We ran HSE06 hybrid DFT on ZnGaAsS (space group Pmm2) and found that its calculated band gap E_g is 1.69 eV. When ZrTiSe4 (space group C2) is calculated with rVV10 (remark: doubtful: the gap is so narrow that the bands may be crossed or inverted), the calculated band gap E_g is 0.05 eV.